Calculated properties

SrAlSn [P3m1, No. 156] / r2SCAN / volume of the conventional unit cell (Z = 3) 263.2 Å³
Fe2PtCo [Pmmm] / EAM (force field) / volume of the conventional unit cell (Z = 1) 47.75 Å³
CrO(SO₄) [Pnma, No. 62] / r2SCAN+U / volume of the conventional unit cell (Z = 4) 313.0 Å³ / volume per atom 11.18 Å³
CdZnS2 [P3m1] / MACE-MPA-0 (machine-learned potential) / volume of the conventional unit cell (12 atoms) 277.9 Å³
ZrWN2 [P-6m2] / WC / volume of the conventional unit cell 50.74 Å³ / number of atoms in the cell 4
C₁₁H₁₆O₂ [P2₁, No. 4] / r2SCAN+rVV10 / volume of the conventional unit cell 460.5 Å³ / number of atoms in the cell 58
YAgZnF₆ [P3, No. 143] / r2SCAN / volume of the conventional unit cell 107.3 Å³ / number of formula units Z 1
HgCd3STe3 [P3m1] / r2SCAN / volume of the conventional unit cell 261.8 Å³ / number of formula units Z 1
Sr₂IrAgC [P4/mmm, No. 123] / r2SCAN / volume of the conventional unit cell 117.0 Å³ / number of formula units Z 1
Hf₂TiCr₃C₂ [P3m1, No. 156] / PET-OMat-S (machine-learned potential) / volume of the conventional unit cell (Z = 1) 107.5 Å³
NaLaGd6Zr2N10 [P-6m2] / r2SCAN / volume of the conventional unit cell 297.6 Å³ / number of formula units Z 1
K2Th2Se5 [Cmcm] / r2SCAN+rVV10 / volume of the conventional unit cell 1166 Å³ / number of formula units Z 4
Li₂SrAg₂ [I4/mmm, No. 139] / r2SCAN / volume of the conventional unit cell (Z = 2) 235.1 Å³
Ti₃ReNiCu₃ [P4mm, No. 99] / r2SCAN / volume of the conventional unit cell 107.6 Å³ / number of atoms in the cell 8
NbF5 [C2/m] / revPBE (remark: it relaxed far from the starting structure) / volume of the conventional unit cell (Z = 8) 1385 Å³ / volume per atom 28.86 Å³
cubic tungstic oxide / r2SCAN / volume of the conventional unit cell 55.16 Å³ / number of atoms in the cell 4 / volume per atom 13.79 Å³
Tl3Ca2HgF9 [P-3m1] / r2SCAN / volume of the conventional unit cell (15 atoms) 268.6 Å³
Hf₂Ni₃Si₄ [P3̄m1, No. 164] / r2SCAN / volume of the conventional unit cell 135.9 Å³ / number of formula units Z 1
Ca3N2 [C2/m] / r2SCAN / volume of the conventional unit cell (30 atoms) 513.6 Å³
Sr2Rh3 [Cmce] / r2SCAN / volume of the conventional unit cell 449.8 Å³ / number of atoms in the cell 20
TlBa₂InS₄ [Ama2, No. 40] / r2SCAN+rVV10 / volume of the conventional unit cell (Z = 4) 867.8 Å³ / volume per atom 27.12 Å³
K3PuI6 [P21/c] / r2SCAN+U / volume of the conventional unit cell (Z = 2) 911.8 Å³ / volume per atom 45.59 Å³
CuAg [Fd3̄m, No. 227] / PET-OMAD-S (machine-learned potential) / volume of the conventional unit cell (Z = 16) 454.3 Å³
B₆Sb [R3̄m, No. 166] / RPBE+D3 / volume of the conventional unit cell (hexagonal axes, 42 atoms) 435.0 Å³
B1 barium sulphide / LDA / volume of the conventional unit cell 248.6 Å³ / number of atoms in the cell 8
TiAuCuZn [F-43m] / LDA / volume of the conventional unit cell 224.1 Å³ / number of atoms in the cell 16
HfTi₂N₃ [C2/m, No. 12] / PBE / volume of the conventional unit cell (Z = 4) 248.7 Å³ / volume per atom 10.36 Å³
UPb₃ [P4/mmm, No. 123] / MACE-MPA-0 (machine-learned potential) / volume of the conventional unit cell 112.2 Å³ / number of formula units Z 1
Ba₃In₂O₅Te [P4/mmm, No. 123] / HSE06 / volume of the conventional unit cell (Z = 1) 216.5 Å³
Hf2TiCrN4 [Pmm2] / SevenNet-l3i5 (machine-learned potential) / volume of the conventional unit cell (8 atoms) 85.25 Å³ / volume per atom 10.66 Å³
Sc₇NbW₁₂O₄₈ [P1, No. 1] / r2SCAN / volume of the conventional unit cell (Z = 1) 1253 Å³
In₂RuNbO₈ [P2/c, No. 13] / r2SCAN / volume of the conventional unit cell (Z = 2) 285.1 Å³ / volume per atom 11.88 Å³